First-principles data

Q: What does r²SCAN give for LaCaB12 [Fm-3m]?
A: The mean Bader atomic volume of calcium is 13.2 Å3, the mean Bader atomic volume of lanthanum is 19.6 Å3 and the mean Bader atomic volume of boron is 9.1 Å3.

Q: What does r²SCAN give for Ta3ZrB4 [Pmm2]?
A: The mean Bader atomic volume of zirconium is 12.4 Å3, the mean Bader atomic volume of tantalum is 13.8 Å3 and the mean Bader atomic volume of boron is 10.1 Å3.

Q: What does r2SCAN+rVV10 give for Ta2AuSe6 [C2/m]?
A: The mean Bader atomic volume of gold is 21.7 Å3, the mean Bader atomic volume of tantalum is 13.2 Å3 and the mean Bader atomic volume of selenium is 26.1 Å3.

Task: estimate the r²SCAN result for Pt5FeP [P4/mmm].
Answer: mean Bader atomic volume of iron 9.7 Å3, mean Bader atomic volume of platinum 16.8 Å3 and mean Bader atomic volume of phosphorus 10.8 Å3

Task: estimate the r²SCAN result for Mg6La5Ca [Cmmm].
Answer: mean Bader atomic volume of calcium 17.8 Å3, mean Bader atomic volume of lanthanum 33.4 Å3 and mean Bader atomic volume of magnesium 32.4 Å3

Q: What does r²SCAN give for IrRh5Cr2 [Amm2]?
A: The mean Bader atomic volume of chromium is 9.4 Å3, the mean Bader atomic volume of rhodium is 14.6 Å3 and the mean Bader atomic volume of iridium is 16.6 Å3.

Q: What does r²SCAN give for RhRuSrGe2 [I-4m2]?
A: The mean Bader atomic volume of strontium is 18.0 Å3, the mean Bader atomic volume of ruthenium is 19.9 Å3, the mean Bader atomic volume of rhodium is 20.0 Å3 and the mean Bader atomic volume of germanium is 18.9 Å3.

Task: estimate the r²SCAN result for Ru5Mn2Cr [Cm].
Answer: mean Bader atomic volume of chromium 10.1 Å3, mean Bader atomic volume of manganese 10.5 Å3 and mean Bader atomic volume of ruthenium 15.3 Å3

Task: estimate the r2SCAN+rVV10 result for CeTeCl [Pnma].
Answer: mean Bader atomic volume of cerium 20.7 Å3, mean Bader atomic volume of tellurium 37.9 Å3 and mean Bader atomic volume of chlorine 24.0 Å3

Q: What does r²SCAN give for Al20Cr2Yb [Fd-3m]?
A: The mean Bader atomic volume of ytterbium is 15.8 Å3, the mean Bader atomic volume of chromium is 19.1 Å3 and the mean Bader atomic volume of aluminum is 15.7 Å3.

Q: What does r2SCAN+rVV10 give for BiSn2Ba2 [Cmmm]?
A: The mean Bader atomic volume of barium is 29.8 Å3, the mean Bader atomic volume of tin is 36.8 Å3 and the mean Bader atomic volume of bismuth is 47.8 Å3.

Task: estimate the r²SCAN result for Rh4Ni5Co2 [C2/m].
Answer: mean Bader atomic volume of cobalt 10.6 Å3, mean Bader atomic volume of nickel 10.7 Å3 and mean Bader atomic volume of rhodium 14.3 Å3

Q: What does r²SCAN give for Sn3AuPt4Sr2 [P-4m2]?
A: The mean Bader atomic volume of strontium is 19.0 Å3, the mean Bader atomic volume of platinum is 26.2 Å3, the mean Bader atomic volume of gold is 23.1 Å3 and the mean Bader atomic volume of tin is 20.6 Å3.

Task: estimate the r²SCAN result for Ti2Ni3Zn [P-3m1].
Answer: mean Bader atomic volume of titanium 9.6 Å3, mean Bader atomic volume of nickel 14.8 Å3 and mean Bader atomic volume of zinc 12.7 Å3

Task: estimate the r²SCAN result for AgPt2Ca3 [P4/mmm].
Answer: mean Bader atomic volume of calcium 13.3 Å3, mean Bader atomic volume of platinum 30.8 Å3 and mean Bader atomic volume of silver 31.6 Å3

Q: What does r²SCAN give for In11NiLa3 [P4/mmm]?
A: The mean Bader atomic volume of lanthanum is 23.4 Å3, the mean Bader atomic volume of nickel is 16.9 Å3 and the mean Bader atomic volume of indium is 26.8 Å3.